BaMg6Cd2 [P4/mmm] by DFT (r2SCAN) → convex hull distance ΔE_hull 28 meV per atom, energy of cohesion 1.74 eV/atom, electronic density of states at the Fermi level N(E_F) 0.43 per eV per atom, bare electronic specific heat coefficient γ 9.09 mJ/(mol K²), calculated density 3.57 g/cm^3
cristobalite-type germanium(IV) oxide (GeO2) [P4₁2₁2, no. 92] by DFT-PBEsol → linear CTE α_avg (300 K) 15.07 ppm/°C, Gruneisen gamma at 300 K 0.414, C_p(300 K) 53.76 J/(mol K), entropy at 298.15 K 60.72 J/(mol K) [experiment: GeO2 (amorphous): linear thermal expansion coefficient = 7.5 10⁻⁶/K; GeO2 (rutile, P42/mnm): Grüneisen parameter = 1.166 (293 K, thermal, from Hill average bulk modulus, ultrasonic pulse); GeO2 (tetragonal, P42/mnm): standard entropy = 39.71 J/(mol K) (298 K); GeO2 (trigonal, C8 type, P3121): heat capacity = 52.09 J/(mol K) (298 K)]
Hf₄Fe₂Bi₅ [P2/m, no. 10] by r²SCAN+rVV10 → convex hull distance ΔE_hull 162 meV per atom, energy of cohesion 4.56 eV/atom, electronic density of states at the Fermi level N(E_F) 0.48 per eV per atom, bare electronic specific heat coefficient γ 12.5 mJ/(mol K²), calculated density 10.44 g/cm^3, energy of formation including the spin-orbit interaction -0.065 eV/atom
CaF2-type cobalt disilicide (CoSi2), sheared by +4.5% between the [110] and [001] axes by PBEsol+DMFT → Sommerfeld coefficient γ 2.616 mJ/(mol K²) [experiment: unstrained CoSi2 (Fm-3m): Sommerfeld coefficient = 3.69 mJ/(mol K²) (low-temperature specific heat)]
cubic titanium trialuminide (TiAl3), -3% strain applied along the [110] axis by PBEsol+DMFT → Sommerfeld coefficient γ 5.880 mJ/(mol K²)
ScInN₂ [P2/m, no. 10] by PET-OMAD-S (machine-learned potential) → lowest zone-centre optic mode frequency (negative when imaginary) 111.2 1/cm, linear CTE α_avg (300 K) 10.78 ppm/°C, Gruneisen gamma at 300 K 2.062, C_p(300 K) 82.84 J/(mol K), entropy at 298.15 K 82.84 J/(mol K)
RbSmGaH₇ [P1̄, no. 2] by PET-OMat, harmonic, at constant volume, on a structure that the potential relaxed and DFT didn't → harmonic vibrational heat capacity at T = 298 K using a machine-learning force field (MLFF) 132 J/(mol K)
TiZr₃Ga₂ [Fmm2, no. 42] by PBEsol+DMFT → Sommerfeld coefficient γ 14.454 mJ/(mol K²)